formula & symmetry & theory & result \\
\hline
BaP$_2$N$_4$ & Ama2 & DFT (r2SCAN) & unit-cell volume (28 atoms) 366.8 Å³; volume per atom 13.10 Å³ \\
CrTa$_4$ & R$\bar{3}$m & r2SCAN+rVV10 & volume of the unit cell (hexagonal axes, Z = 3) 249.9 Å³; volume per atom 16.66 Å³ \\
Gd$_2$SBr$_2$ & R$\bar{3}$m & r2SCAN+rVV10 & unit-cell volume (hexagonal axes) 400.5 Å³; number of atoms in the cell 15 \\
MgCuK$_2$Cl$_5$ & Cmc2$_1$ & r2SCAN+rVV10 & conventional cell volume (36 atoms) 855.4 Å³ \\
IrBaGe$_3$ & I4mm & MS-B86bl & unit cell volume 211.5 Å³; number of formula units Z 2 \\
LaMg$_4$Ba & F$\bar{4}$3m & LAK & unit cell volume 759.1 Å³; number of atoms in the cell 24; volume per atom 31.63 Å³ \\
TaO(AsO4) & Pca21 & DFT (r2SCAN) & cell volume V (56 atoms) 843.9 Å³ \\
AlAgPdHf & F$\bar{4}$3m & PET-OMAD-S (machine-learned potential) & unit cell volume 265.6 Å³; number of formula units Z 4 \\
Cd$_4$Pt$_2$K & P4/mmm & DFT (r2SCAN) & unit cell volume 175.1 Å³; number of atoms in the cell 7 \\
Nb$_2$YbO$_6$ & P4/mmm & DFT (PBEsol) & unit cell volume (9 atoms) 117.7 Å³ \\
ZnNiLa & P$\bar{6}$2m & DFT (r2SCAN) & unit cell volume (9 atoms) 177.5 Å³ \\
InLu$_2$Sc$_6$S$_3$ & C2/m & DFT (r2SCAN) & unit cell volume 530.4 Å³; number of atoms in the cell 24; volume per atom 22.10 Å³ \\